Formula & Space group & Method & Result \\
\hline
Pd$_3$PtGe & C2/m, no. 12 & r²SCAN & volume of the conventional unit cell (Z = 4) 303.4 Å³; volume per atom 15.17 Å³ \\
D023 zirconium trialuminide & - & OFR2 & volume of the conventional unit cell (Z = 4) 273.9 Å³ \\
KBaB$_5$O$_9$ & P2$_1$/c, no. 14 & rev-vdW-DF2 & volume of the conventional unit cell (64 atoms) 791.0 Å³ \\
Mg2Nb2Ti & I4/mmm & MACE-MPA-0 (machine-learned potential) & volume of the conventional unit cell 189.6 Å³; number of formula units Z 2 \\
CsAsSe$_2$ & Pbca, no. 61 & r2SCAN+rVV10 & volume of the conventional unit cell 1086 Å³; number of formula units Z 8 \\
Y$_2$ScPd$_2$ & P4/mbm, no. 127 & r²SCAN & volume of the conventional unit cell (10 atoms) 227.6 Å³ \\
FePtSn$_2$ & P$\bar{3}$m1, no. 164 & GGA-PBE & volume of the conventional unit cell 79.32 Å³; number of atoms in the cell 4; volume per atom 19.83 Å³ \\
Ag$_2$CdGeTe$_4$ & I$\bar{4}$2m, no. 121 & r²SCAN & volume of the conventional unit cell 516.2 Å³; number of formula units Z 2 \\
ordered SrAl$_{1.5}$Ga$_{0.5}$Se$_4$ & Pm, no. 6 & HSE & volume of the conventional unit cell 381.5 Å³; number of atoms in the cell 14 \\
Sr2GaAl & Amm2 & r2SCAN+rVV10 & volume of the conventional unit cell 256.6 Å³; number of formula units Z 2 \\
Cs$_2$Li$_2$Pt$_3$Ga$_4$ & P$\bar{3}$m1, no. 164 & GGA-PBE & volume of the conventional unit cell 286.6 Å³; number of atoms in the cell 11; volume per atom 26.05 Å³ \\
PtSbTe & Pmn2$_1$, no. 31 & HSE & volume of the conventional unit cell 148.1 Å³; number of atoms in the cell 6; volume per atom 24.68 Å³ \\
RbKAgAs & P2$_1$/m, no. 11 & HSE & volume of the conventional unit cell (8 atoms) 257.1 Å³ \\
Ba$_2$CoNbO$_6$ & R$\bar{3}$m, no. 166 & r²SCAN & volume of the conventional unit cell (hexagonal axes) 795.6 Å³; number of atoms in the cell 60 \\
Ta$_2$ReTe$_3$S$_3$ & Cm, no. 8 & optPBE-vdW & volume of the conventional unit cell (18 atoms) 432.4 Å³ \\
Nb$_3$V$_5$O$_{20}$ & P4, no. 75 & r2SCAN+U & volume of the conventional unit cell (28 atoms) 361.5 Å³ \\
Zr$_2$Zn$_2$GaGe & P$\bar{6}$m2, no. 187 & r²SCAN & volume of the conventional unit cell (Z = 1) 102.2 Å³ \\
anti-NiAs-type niobium(III) nitride & - & r²SCAN & volume of the conventional unit cell (Z = 2) 43.36 Å³; volume per atom 10.84 Å³ \\
inverse perovskite Ba$_3$PbO & - & r²SCAN & volume of the conventional unit cell 168.8 Å³; number of formula units Z 1 \\
Pd$_2$GeO$_6$ & C2/m, no. 12 & LDA+U & volume of the conventional unit cell (18 atoms) 191.8 Å³ \\
Pt2Mo-type VNi2 & Immm & PET-OMAD-S (machine-learned potential) & volume of the conventional unit cell (Z = 2) 65.87 Å³; volume per atom 10.98 Å³ \\
Ti$_3$NbMo & C2/m, no. 12 & r²SCAN & volume of the conventional unit cell (20 atoms) 337.8 Å³ \\
CuSc2InN & P4/mmm & GGA-PBEsol & volume of the conventional unit cell (Z = 1) 78.13 Å³; volume per atom 15.63 Å³ \\
fluorite-type platinum dialuminide & Fm$\bar{3}$m, no. 225 & r2SCAN-L & volume of the conventional unit cell (Z = 4) 206.2 Å³; volume per atom 17.19 Å³ \\